Crystal  Space group  Functional  Result
Li3AcAs2  P-3m1  r²SCAN  conventional cell volume (6 atoms) 123.3 Å³
B20 RuGe  -  PET-OMat-S (machine-learned potential)  volume of the unit cell 117.0 Å³; number of formula units Z 4
B₂PN  P-4m2, #115  PBE  unit-cell volume (4 atoms) 35.11 Å³
Sm₃ErO₆  Ia-3, #206  r²SCAN  cell volume (80 atoms) 1266 Å³
cubic CsSnCl₃  -  r2SCANh  volume of the unit cell (Z = 1) 172.4 Å³
SrMg₅Te₅Se  Cm, #8  r²SCAN  conventional cell volume 650.6 Å³; number of formula units Z 2
Ti₃GaC  C2/m, #12  PBEsol  unit cell volume (Z = 4) 277.8 Å³
Cu₃P₂  P-4m2, #115  r²SCAN  volume of the unit cell 68.66 Å³; number of formula units Z 1; volume per atom 13.73 Å³
LaAg₂InO₄  P-3m1, #164  LDA  unit-cell volume 133.7 Å³; number of formula units Z 1; volume per atom 16.71 Å³
ordered Cd₀.₅Zn₀.₅Te  P3m1, #156  PBE  volume of the unit cell 131.5 Å³; number of atoms in the cell 4
KBa2BiO  Cmcm  r²SCAN  cell volume 648.8 Å³; number of formula units Z 4
MgIn₂S₄  I-42m, #121  PET-OMat-S+D3(BJ) (machine-learned potential)  unit cell volume (Z = 2) 343.8 Å³
Si2Se3  P-3  r2SCAN+rVV10  cell volume V (Z = 8) 1165 Å³
K₂TaNbO₆  Fm-3m, #225  PBEsol  cell volume 506.8 Å³; number of formula units Z 4
SnAs2O6  P-31m  HSE06  volume of the conventional unit cell 111.6 Å³; number of atoms in the cell 9; volume per atom 12.40 Å³
Ga2AlAs3  I-4m2  N12  conventional cell volume 269.4 Å³; number of formula units Z 2
GaAl7Sb2As6  Pm  PBEsol  unit cell volume 390.1 Å³; number of formula units Z 1
Ca2TaMoO6  P21/c  r2SCAN+U  unit-cell volume 245.2 Å³; number of atoms in the cell 20
BaMgZr₂O₆  I-42m, #121  PBEsol  volume of the unit cell (Z = 2) 262.7 Å³; volume per atom 13.14 Å³
Na₂NdCrSb₂  C2/m, #12  PBE  volume of the conventional unit cell (24 atoms) 727.0 Å³; volume per atom 30.29 Å³
B2 HfPt  -  PET-OMat-S (machine-learned potential)  unit cell volume 36.83 Å³; number of atoms in the cell 2
Ti3Ta3Sb2  R32  r²SCAN  cell volume V (hexagonal axes) 429.8 Å³; number of formula units Z 3
NbMoN₂  Imm2, #44  r²SCAN  unit cell volume (16 atoms) 167.5 Å³
Ga₃P₂As  P3m1, #156  GFN1-xTB (tight binding)  unit-cell volume 137.7 Å³; number of atoms in the cell 6